Computed values

compound  space group  experimental value  theory  E_f [eV per atom]
CsHBrI  Pm  -  PET-MAD-S 1.6 (machine-learned potential)  -1.13
RbNiSe2  C2/c  -  DFT-PBEsol  -0.56
LaZn3As3  P-3m1  -  DFT-r2SCAN  -0.68
MgSeO3  Pnma  MgSeO3 (amorphous): formation enthalpy = -892.22 kJ/mol (298 K)  DFT-r2SCAN  -1.75